formula & space group & case & method & remark & result \\
\hline
hexagonal Mg5ZnO6 & P-6m2, no. 187 & - & HSE06+BSE & - & binding energy of the lowest direct exciton 0.606 eV; energy of the lowest bright exciton 4.020 eV; refractive index at 589 nm with excitons 1.821 \\
orthorhombic ScPuS3 & Pnma, no. 62 & - & r²SCAN & - & electron mass (along c) 6.7 m_e; electron mass (along a) 12 m_e; electron mass (along b) 18 m_e \\
rhombohedral Bi2TeI & R-3m, no. 166 & CB electrons & r²SCAN + spin-orbit coupling & The undoped crystal's own electrons and holes change the coefficient by 10 μV/K or more up to 10²⁰ per cm³ at 300 K, up to 10²⁰ at 600 K and up to 10²⁰ at 900 K, and the second set's often at heavier doping and lower temperature too. Those values hang on the overlap, and on giving electrons and holes the same relaxation time. r2SCAN can close a real gap. HSE06 gives these bands no gap & Seebeck coefficient at 300 K (doping 1e+19 per cm³) -15 μV/K; Seebeck coefficient at 300 K (doping 1e+20 per cm³) -52 μV/K \\
monoclinic MgIn2GeN4 & Pc, no. 7 & - & HSE & - & calculated band gap 2.16 eV \\
L12 AuNi3 & - & - & HSE & - & volume 12.6 Å³ per atom \\
trigonal AgScTe2 & P-3m1, no. 164 & - & r²SCAN+rVV10 & - & energy above hull 4 meV/atom; cohesive energy 4.03 eV/atom; density 6.51 g/cm³; formation energy with spin-orbit coupling -0.918 eV/atom \\
SrAg6Au6 & Immm & - & r²SCAN & - & mean Bader basin volume (Sr) 19.0 Å³; mean Bader basin volume (Ag) 18.4 Å³; mean Bader basin volume (Au) 20.5 Å³ \\
trigonal ZrP2O6F2 & P-3m1, no. 164 & mobile holes (h⁺) & r²SCAN + spin-orbit coupling & - & Seebeck coefficient at 600 K (doping 1e+18 per cm³) 717 μV/K; Seebeck coefficient at 600 K (doping 1e+19 per cm³) 519 μV/K; Seebeck coefficient at 600 K (doping 1e+20 per cm³) 321 μV/K; Seebeck coefficient at 600 K (doping 1e+21 per cm³) 128 μV/K \\